## SnF4 (tin(IV) fluoride) (I4/mmm, #139)
LDA results
unit cell volume: 121.8 Å³
number of atoms in the cell: 10

## MgAg2SiTeSe3 (Cm)
PET-OMat-S (machine-learned potential) results
unit cell volume (16 atoms): 436.3 Å³

## ZnB4Ge (Pmmm, #47)
LDA results
unit cell volume (Z = 1): 55.35 Å³

## ZrTi3Se5Te3 (P3m1, #156)
LDA results
unit cell volume (12 atoms): 277.7 Å³
volume per atom: 23.14 Å³

## L10 TiGa (P4/mmm, #123)
WC results
unit cell volume: 30.46 Å³
number of formula units Z: 1

## Ti6PdIn (Pm-3, #200)
r2SCAN results
unit cell volume (8 atoms): 136.0 Å³

## Sr2Ca (I4/mmm, #139)
r2SCAN+D4 results
unit cell volume (6 atoms): 308.9 Å³

## Sn4SiS4Se6 (P3m1)
optB88-vdW results
unit cell volume: 372.4 Å³
number of formula units Z: 1

## TiO2 (titanium dioxide) (P6222, #180)
RPBE results
unit cell volume (Z = 3): 182.9 Å³
volume per atom: 20.32 Å³

## In4Al2As3Sb3 (P3m1, #156)
r2SCAN+SOC results
unit cell volume: 357.3 Å³
number of formula units Z: 1

## HfSn3Se2S6 (C2/m, #12)
r2SCAN+rVV10 results
unit cell volume: 572.5 Å³
number of formula units Z: 2
volume per atom: 23.86 Å³

## ZnBe2O3 (Cmcm)
r2SCANh results
unit cell volume: 218.9 Å³
number of atoms in the cell: 24
volume per atom: 9.120 Å³

## rutile-type ruthenium dioxide
MACE-MPA-0 (machine-learned potential) results
unit cell volume (Z = 2): 65.84 Å³

## PtSbSe (Pmn21)
PBEsol results
unit cell volume (6 atoms): 132.5 Å³

## CdZnS2 (R3m)
Stillinger-Weber (force field) results
unit cell volume (hexagonal axes): 531.5 Å³
number of formula units Z: 6

## PtCoNi6 (R-3m, #166)
PBEsol results
unit cell volume (hexagonal axes): 267.9 Å³
number of formula units Z: 3

## tetragonal zircon BiVO4 (I41/amd)
r2SCAN results
unit cell volume: 344.9 Å³
number of formula units Z: 4

## Ba3Ce2PuO9 (P-3m1)
r2SCAN results
unit cell volume (15 atoms): 260.1 Å³

## Sc3AsTe (P21/m, #11)
r2SCAN results
unit cell volume (Z = 2): 226.6 Å³

## CaZn2Sb2 (P-3m1, #164)
PBEsol results
unit cell volume (Z = 1): 124.1 Å³

## V3Cr3Ge2 (R32, #155)
r2SCAN results
unit cell volume (hexagonal axes, Z = 3): 297.9 Å³
volume per atom: 12.41 Å³

## BeLa2Sb2Se (P-6m2, #187)
r2SCAN+rVV10 results
unit cell volume (6 atoms): 214.5 Å³

## Ta2VO6 (Cm, #8)
MACE-MPA-0 (machine-learned potential) results
unit cell volume (36 atoms): 433.3 Å³

## AgNi2Cl7 (P-3, #147)
r2SCAN results
unit cell volume: 481.6 Å³
number of atoms in the cell: 20

## CuFeNbO6 (P21, #4)
r2SCAN+U results
unit cell volume (Z = 8): 828.7 Å³

## Ca2Zr3O8 (C2/m, #12)
r2SCAN results
unit cell volume: 373.7 Å³
number of formula units Z: 2
volume per atom: 14.37 Å³

## MoNi (P21/m, #11)
LDA results
unit cell volume (4 atoms): 49.82 Å³

## TaWCo4 (P63mc)
PBEsol results
unit cell volume (12 atoms): 142.8 Å³
volume per atom: 11.90 Å³

## AlB5P6 (Amm2, #38)
GFN1-xTB (tight binding) results
unit cell volume: 422.2 Å³
number of atoms in the cell: 24

## NbN (niobium nitride) (P63mc, #186)
LDA results
unit cell volume (Z = 2): 50.89 Å³
volume per atom: 12.72 Å³

## Sr7Nb6O21 (R-3, #148)
r2SCAN results
unit cell volume (hexagonal axes): 1356 Å³
number of atoms in the cell: 102

## rhombohedral samarium
HSEsol results
unit cell volume (hexagonal axes): 298.9 Å³
number of atoms in the cell: 9
volume per atom: 33.21 Å³